Simulation summary

Au4O3S3 in C2, no. 5 was studied in MACE-MPA-0 (machine-learned potential), where its cell volume V equals 360.3 Å³ and its number of atoms in the cell equals 20.
HfNbCN in R3m was studied in DFT (PBE), where its cell volume V (hexagonal axes) equals 138.7 Å³ and its number of formula units Z equals 3.
ZrTaSi4 in Pmma was studied in SevenNet-0 (machine-learned potential), where its cell volume V (12 atoms) equals 191.3 Å³.
V2CoBe3 in R-3m, no. 166 was studied in r2SCAN meta-GGA, where its cell volume V (hexagonal axes) equals 181.6 Å³ and its number of atoms in the cell equals 18.
Si3GeSn2 in I-4m2 was studied in DFT (PBEsol), where its cell volume V (12 atoms) equals 300.2 Å³.
Within rVV10, Hf3Ti2S5Se5 in Cm, no. 8 is found to have a cell volume V of 697.2 Å³ and a number of formula units Z of 2.
Au4PdSn3 in Pmm2, no. 25 was studied in HSE06 hybrid DFT, where its cell volume V (Z = 1) equals 173.0 Å³.
Within BEEF-vdW, LiBaB9O15 in R-3c is found to have a cell volume V (hexagonal axes, 156 atoms) of 1860 Å³.
GdPt in Pnma was studied in HSE06+D3, where its cell volume V (8 atoms) equals 171.4 Å³.
BaB2VO6 in R-3, no. 148 was studied in PBE+U, where its cell volume V (hexagonal axes) equals 369.6 Å³ and its number of atoms in the cell equals 30.
Bi2OF4 in C2/c, no. 15 was studied in r2SCAN meta-GGA, where its cell volume V (28 atoms) equals 393.4 Å³ and its volume per atom equals 14.05 Å³.
rock salt calcium telluride was studied in PBEsol, at 300 K with vibrations, on the crystal relaxed again in that, where its cell volume V (Z = 4) equals 253.3 Å³.
Ba4Sr6PdRh in Pmmm, no. 47 was studied in DFT (PBEsol), where its cell volume V equals 563.1 Å³ and its number of atoms in the cell equals 12.
Within r2SCAN meta-GGA, Ho3CuSi2 in Pnma, no. 62 is found to have a cell volume V (24 atoms) of 522.0 Å³.
Within r2SCAN meta-GGA, Zr3TiV8N4 in I4mm, no. 107 is found to have a cell volume V of 408.0 Å³, a number of formula units Z of 2 and a volume per atom of 12.75 Å³.
VRh in Pm-3m, no. 221 was studied in r2SCAN meta-GGA, where its cell volume V equals 27.84 Å³ and its number of atoms in the cell equals 2.
Within r2SCAN meta-GGA, TiRe in Pm-3m, no. 221 is found to have a cell volume V of 29.90 Å³ and a number of formula units Z of 1.
Within r2SCAN+U, KMgCrF6 in P-31c is found to have a cell volume V (Z = 2) of 268.9 Å³.
Within r2SCAN+rVV10, InAl3P4 in P-43m, no. 215 is found to have a cell volume V of 172.6 Å³ and a number of atoms in the cell of 8.
Within MACE-MPA-0 (machine-learned potential), PbGaGeH in P3m1, no. 156 is found to have a cell volume V of 80.95 Å³ and a number of formula units Z of 1.
MgHg7O8 in P3m1, no. 156 was studied in HSE06 hybrid DFT, where its cell volume V equals 268.0 Å³ and its number of formula units Z equals 1.
ferric sulfide in P-31c, no. 163 was studied in r2SCAN meta-GGA (remark: doubtful), where its cell volume V equals 294.2 Å³, its number of atoms in the cell equals 20 and its volume per atom equals 14.71 Å³.
Within DFT (PBEsol), Ti2MoC2Si in P6_3mc, no. 186 is found to have a cell volume V of 139.3 Å³ and a number of formula units Z of 2.
LiAc4HgGe2 in R-3m, no. 166 was studied in r2SCAN meta-GGA, where its cell volume V (hexagonal axes) equals 744.7 Å³ and its number of formula units Z equals 3.